BiOBr/CdI2 van der Waals heterostructure by r2SCAN+rVV10 with HSE06 band edges => CBM of BiOBr relative to CdI2 -1.31 eV
SrFI on HfSe3 by r2SCAN+rVV10 with HSE06 band edges => CBM of SrFI relative to HfSe3 2.84 eV
PtSeTe on Mo0.25W0.75Te2 by r2SCAN+rVV10 with HSE06 band edges => CBM of PtSeTe relative to Mo0.25W0.75Te2 -0.0257 eV